First-principles data

At the DFT-r2SCAN level, Mo5CrGa2 [P-4m2, tetragonal] shows a net magnetic moment of 0.1 μB/atom.

At the r²SCAN+rVV10 level, Cr3TiTe8 [R-3m] shows a net magnetic moment of 0.6 μB/atom.

At the DFT-r2SCAN level, AgZr2S4 [Fd-3m, cubic] shows a mean Bader charge (Ag) of 0.49 e, a mean Bader charge (Zr) of 2.09 e and a mean Bader charge (S) of -1.17 e.

At the DFT-r2SCAN level, Pa2Am4O11 [C2] shows a site moments (Pa) of 0.10 μB.

According to r²SCAN+rVV10, Cs2Ag2ThSe4 [C2/m, monoclinic] (300 K) has a median speed (heat carriers along the best direction) of 1.1 km/s and a median lifetime (heat carriers along the best direction) of 11 ps.

At the r²SCAN+U level, magnesium ferrite [C2/m, monoclinic] shows an energy above hull of 101 meV/atom and a density of 4.54 g/cm³. Measurements on MgFe2O4 (cubic, Fd-3m) find a density of 4.52 g/cm³.

At the DFT-r2SCAN level, NiRhCu3 [Cc] shows a field gradient Vzz (Ni) of -3.08 ×10²¹ V/m², a field gradient's asymmetry (Ni) of 0.42, a quadrupole coupling size (Ni) of 12.1 MHz, a highest NQR line (Ni) of 6.21 MHz, a field gradient Vzz (Rh) of -5.00 ×10²¹ V/m² and a field gradient's asymmetry (Rh) of 0.18.

At the DFT-r2SCAN level, MgNi4As2 [P4_2/mnm, tetragonal] shows an interband ε2 (3 eV) of 13 and an interband ε2 (5 eV) of 6.5.

At the DFT-r2SCAN level, orthorhombic platinum monosilicide [Pnma, orthorhombic] (-1.5% (100) biaxial strain) shows a calculated band gap of 0.0 eV. When unstrained PtSi (B31, Pnma) is measured, the band gap is 0 eV (a metal, no gap).

According to r²SCAN+rVV10, ordered AgInSe1.5S0.5 [C2, monoclinic] has a field gradient Vzz (S) of -8.08 ×10²¹ V/m², a field gradient's asymmetry (S) of 0.49, a quadrupole coupling size (S) of 13.6 MHz and a highest NQR line (S) of 7.05 MHz.

According to DFT-r2SCAN, Nb3Al2C [P4132] has a vibrational free energy (50 K) of 54 meV/atom, a vibrational free energy (100 K) of 52 meV/atom, a vibrational free energy (200 K) of 43 meV/atom, a vibrational free energy (298 K) of 24 meV/atom, a vibrational free energy (600 K) of -72 meV/atom and a vibrational free energy (1000 K) of -256 meV/atom.

At the r²SCAN+rVV10 level, Bi2Sn4Se7 [C2/m, monoclinic] shows a states at the Fermi level of 0.059 per eV per atom.

At the DFT-HSE06 level, a (11-20)-oriented Mg2BiN surface [R-3m, rhombohedral] (8.2-Å-thick slab) shows a density of states within about 0.2 eV of the Fermi level of 0.232 states/eV per atom.

According to DFT-r2SCAN, a (110)-oriented CaPbTe2 surface [P4/mmm, tetragonal] has a surface energy of 0.3 J/m2.

According to r²SCAN+rVV10, Sr2CrN3 [P-1, triclinic] has a calculated smallest direct gap of 0.985 eV.

At the r²SCAN with HSE06 band edges level, Mg on Li's site in LiCa7Ge3H3 [Pnma] (in the growth that favours it most) shows a formation energy with Fermi level in mid gap of 0.52 eV.

At the r²SCAN+rVV10 level, bcc Li(111) on trigonal MgO2H2(0001) (remark: this method failed a lab check: work of separation) shows a work of separation of 0.57 J/m².

At the DFT-r2SCAN level, Fe3Co2Al3 [R3m, rhombohedral] shows a calculated band gap of 0.0 eV.

According to DFT-r2SCAN, Y2HfP3 [I4/mmm, tetragonal] has a reflectance (450 nm) of 36 %, a reflectance (550 nm) of 33 %, a reflectance (633 nm) of 32 % and a reflectance (650 nm) of 32 %.

At the DD-RSH-CAM level, Pb substituting for Al (site 1 of 2) in SrAl4O7 [C2/c] (1 in 16) (remark: doubtful) shows a calculated widest gap near the Fermi level of 3.930 eV. Experimentally, SrAl4O7 (C2/c) has an optical gap of 5.11 eV (powder, doped with 15% Dy3+, combustion synthesis, UV absorption).

According to DFT-r2SCAN, CaTi2Ir2 [I4/mmm, tetragonal] has a colour CIELAB (L*) of 71, a colour CIELAB (a*) of 0.00, a colour CIELAB (b*) of 0.00 and a colour CIELAB (C*) of 0.00.

At the r²SCAN shifted to the HSE06 gap level, CsTl2InF6 [R-3m, rhombohedral] shows a refractive index at 589 nm (across c) of 1.64 and a refractive index at 589 nm (along c) of 1.62.

According to DFT-r2SCAN, Hf15PdC8N8 [P1, triclinic] has a bulk modulus of 247 GPa.

At the DFT-r2SCAN level, V8Ni [I4/mmm, tetragonal] (remark: metallic, and in good metals electrons carry most of the heat) shows a bulk over shear modulus of 3.44, a longitudinal sound speed of 6.45 km/s, a transverse sound speed of 2.95 km/s, a mean sound speed of 3.33 km/s, a Debye temperature of 423 K and a minimum lattice thermal conductivity of 1.3 W/(m K).

At the r²SCAN+rVV10 with HSE06 band edges level, a Ca vacancy in CaCdSn2Se4 [P2/m, monoclinic] (Δμ at the growth limit of lowest defect ΔHf) shows a formation energy with Fermi level at valence band top (charge 0) of 0.23 eV, a formation energy with Fermi level at valence band top (charge -1) of 0.23 eV and a formation energy with Fermi level at valence band top (charge -2) of 0.23 eV.

According to optB88-vdW, ordered K1.5Na0.5Se [P-4m2, tetragonal] has a calculated band gap of 2.0 eV.

At the DFT-r2SCAN level, Y10PdAl3 [P6_3/mmc, hexagonal] shows a mean Bader charge (Y) of 0.99 e, a mean Bader charge (Pd) of -2.87 e and a mean Bader charge (Al) of -2.12 e.

At the r²SCAN+rVV10 level, Na2CePaSe4 [P2/m, monoclinic] shows a formation energy of -1.7 eV/atom.

At the DFT-HSE06 level, CsCuPuCl6 [C2, monoclinic] shows a calculated band gap of 1.2 eV.

At the r²SCAN+rVV10 shifted to the HSE06 gap level, C5H10N2O8Zn [P-1, triclinic] shows an onset of direct absorption at 1 per μm of 5.26 eV, a calculated onset above band gap of 0.24 eV, an onset of direct absorption at 10 per μm of 5.39 eV, a direct absorption at 589 nm of 0.00 per μm and an efficiency of an ideal solar cell 0.5 μm thick by direct absorption of 0.0 %.

At the r²SCAN shifted to the HSE06 gap level, TlY(CO3)2 [C2/c, monoclinic] shows a refractive index at long wavelengths of 1.80, an electronic permittivity of 3.23, a refractive index at 589 nm of 1.82, a birefringence at long wavelengths of 0.129, a birefringence at 589 nm of 0.137 and a Abbe number of 42.

At the r²SCAN+rVV10 level, HgZn2Br6 [C2/c] shows a formation energy of -0.8 eV/atom.